First-principles data

ScBa2BiO6 [#123] / DFT-PBEsol / conventional cell volume 148.6 Å³ / number of formula units Z 1 / volume per atom 14.86 Å³
TaNbW2Se3S5 [#6] / r²SCAN+D3(BJ) / conventional cell volume 236.3 Å³ / number of formula units Z 1 / volume per atom 19.69 Å³